Calculations on a sulfur substitutional on phosphorus in hexagonal CaCuP (P6_3/mmc, no. 194) with hybrid DFT (HSE06) (remark: further charges may be stable) yield a (+1/0) thermodynamic transition level above the valence band edge of 0.38 eV and a (+1/0) thermodynamic transition level below the conduction band edge of 0.04 eV. Calculations on orthorhombic AuBaLiSe2 (Cmme, no. 67) with hybrid DFT (HSE06) yield a calculated direct gap E_g^dir of 1.93 eV, a calculated band gap including spin-orbit coupling of 1.61 eV and a calculated smallest direct gap including spin–orbit coupling (SOC) of 1.80 eV. Calculations on Pm-3m PaIr3(110) on P-4m2 AlInP2(100) [zincblende (110)] with r²SCAN+rVV10 with HSE06 band edges (remark: this method failed a lab check: a barrier's change between two metals on one substrate) yield an n-type Schottky barrier of 0.96 eV and a p-type Schottky barrier of 1.22 eV. With DFT (r2SCAN), we obtain for orthorhombic Ir2PdS4 (Pnma, no. 62) an average volume per atom of 17.3 Å³/atom. Calculations on monoclinic AcB2F10H (P2_1/m, no. 11) with DFT (r2SCAN) yield an electron effective mass of 0.62 m_0. Calculations on P4/nmm LaOCl(001)/Pm-3m RuAl(100) with r²SCAN+rVV10 (remark: this method missed its lab check) yield a zero-frequency relative permittivity of the film in the normal direction of 10.5. Calculations on tetragonal AlCaPd4 (P4/mmm, no. 123) with DFT (r2SCAN) yield a shear modulus of 50 GPa and a Young's modulus of 131 GPa. With DFT-PBEsol, we obtain for BaCd2 (P6/mmm) a lowest ω_opt(Γ) (< 0 if imaginary) of 74.84 cm⁻¹. Calculations on the (100) surface of orthorhombic Al3Ca2 (Fdd2, no. 43) (10.1-Å-thick slab) with DFT (r2SCAN) yield an E_surf of 0.94 J m⁻². Calculations on C15 GdPt2 with DFT (r2SCAN) yield a spin magnetic moment of Gd of 7.10 Bohr magnetons. Calculations on a vacancy on the nitrogen sublattice in rhombohedral CN2OSr2 (R-3m, no. 166) (optimal growth conditions for forming the defect) with r²SCAN with HSE06 band edges (remark: further charges may be stable) yield a defect formation energy at the valence band maximum (q = +1) of -2.29 eV, a defect formation energy at the valence band maximum (q = 0) of 1.57 eV, a defect formation energy at the valence band maximum (q = -1) of 5.98 eV, a defect formation energy at the valence band maximum (q = -2) of 10.95 eV and a defect formation energy at the valence band maximum (q = -3) of 15.75 eV. Calculations on monoclinic CSc3Se2 (C2/m, no. 12) with DFT (r2SCAN) yield a Re(ε) at 633 nm of 9.5 and an optical dielectric constant (imaginary part, 633 nm) of 2.8. Calculations on cubic Co5Ti (F-43m, no. 216) with DFT (r2SCAN) (remark: doubtful) yield a total magnetic moment per atom of 1.25 μB per atom. With DFT (r2SCAN), we obtain for rhombohedral ordered In0.6Al0.4As0.6Sb0.4 (R3m, no. 160) (+3% biaxial strain parallel to (10-10), zero out-of-plane strain) (remark: without LO-TO splitting) a highest optical phonon frequency at Γ of 332 cm⁻¹. Calculations on tetragonal Cl7K3Mg2 (I4/mmm, no. 139) with DFT (r2SCAN) yield a bulk modulus B_0 of 29 GPa. Calculations on Ga7AlO12 (P-1) (at 300 K) with DFT (r2SCAN) yield a phononic part of the thermal conductivity for heat flow along the crystallographic a axis of 12 W m-1 K-1, a lattice thermal conductivity κ_l in the b direction of 13 W m-1 K-1 and a κ_L along c of 14 W m-1 K-1. With r²SCAN+rVV10, we obtain for Im-3m W(110)/P-3m1 HfS2(0001) (remark: this method failed a lab check: work of separation) a separation work of 1.55 J m⁻². Calculations on monoclinic AgIn2Zn2 (C2/c, no. 15) with DFT (r2SCAN) yield an optical reflectivity R at 450 nm of 81 %, an optical reflectivity R at 550 nm of 81 %, an optical reflectivity R at 633 nm of 80 % and an optical reflectivity R at 650 nm of 80 %. Calculations on orthorhombic F2HK3 (Immm, no. 71) with SevenNet-0 (machine-learned potential) yield a lowest ω_opt(Γ) (< 0 if imaginary) of 92.52 cm⁻¹. Calculations on triclinic Br6Tl2U (P-1, no. 2) with hybrid DFT (HSE06) yield a calculated direct gap E_g^dir of 3.05 eV. With r²SCAN with HSE06 band edges, we obtain for a vacancy on the selenium sublattice in tetragonal Ga2SeSi (I-42d, no. 122) (optimal growth conditions for forming the defect) (remark: further charges may be stable) a defect formation energy at the valence band maximum (q = +2) of 1.12 eV, a defect formation energy at the valence band maximum (q = +1) of 1.77 eV, a defect formation energy at the valence band maximum (q = 0) of 2.19 eV, a defect formation energy at the valence band maximum (q = -1) of 3.38 eV and a defect formation energy at the valence band maximum (q = -2) of 4.52 eV. Calculations on rhombohedral CN4Ti5 (R-3m, no. 166) with DFT (r2SCAN) yield an average volume per atom of 9.6 Å³/atom. Calculations on the (40-1) surface of Cu2ZrTe2Se (C2/m) (ending in Te over Cu and Te) with DFT (r2SCAN) yield a calculated surface band gap of 0.31 eV. Calculations on trigonal Au6Pd4Po4Te7 (P-3m1, no. 164) with r²SCAN+rVV10 yield a ρ of 10.80 g/cm³, an energy relative to the most stable decomposition products of 121 meV/atom, a cohesive energy E_c of 3.31 eV per atom and a D(E_F) of 0.49 per eV per atom. Calculations on monoclinic AlB4Na3O9 (P2_1/m, no. 11) with DFT (r2SCAN) yield an electron effective mass at 18° from the c axis of 0.65 m_0 and an electron mass transverse to that direction of 0.55 m_0. Calculations on Ni2ZnSb (Fm-3m) with hybrid DFT (HSE06) yield a calculated band gap E_g of 0.00 eV. Calculations on orthorhombic BaF5Zn (Immm, no. 71) with DFT (r2SCAN) yield a μ_0M_s of 0.093 T and a DOS spin polarization at E_F of -100 %. With DFT (r2SCAN), we obtain for monoclinic AlMn2Si2 (C2/m, no. 12) a shear modulus of 59 GPa and a Young's modulus of 149 GPa. Calculations on tetragonal Ga4Pt3RuY2 (P-4m2, no. 115) with DFT (r2SCAN) yield an ε_2^inter(0.5 eV) of 75, an ε_2^inter(0.75 eV) of 33, an ε_2^inter(1 eV) of 34, an ε_2^inter(1.25 eV) of 24, an ε_2^inter(1.5 eV) of 22 and an ε_2^inter(2 eV) of 18. With hybrid DFT (HSE06), we obtain for a vacancy on the oxygen sublattice in triclinic FO3TaZn (P-1, no. 2) (Wyckoff position 2i (0.24, 0.31, 0.5)) (remark: further charges may be stable) a (+2/0) thermodynamic transition level above the valence band edge of 4.17 eV, a (+2/0) thermodynamic transition level below the conduction band edge of 1.81 eV, a (0/-1) thermodynamic transition level above the valence band edge of 4.83 eV and a (0/-1) thermodynamic transition level below the conduction band edge of 1.15 eV. Calculations on P6_3/mmc Ti3AlC2(0001)/P3_221 SiO2(10-10) with r²SCAN+rVV10 yield a closest atomic contact across the interface of 2.00 Å. Calculations on the 119Sn Mössbauer spectrum of Sr5IrSnN2 (P4/mmm) with r²SCAN+rVV10 yield a chemical isomer shift of tin relative to SnO2 or CaSnO3 of 1.75 mm/s, a ΔE_Q(Sn) of -0.33 mm/s, a main component V_zz of the EFG tensor at Sn of 3.98 ×10²¹ V/m² and a Sn quadrupolar asymmetry parameter η_Q of 0.00.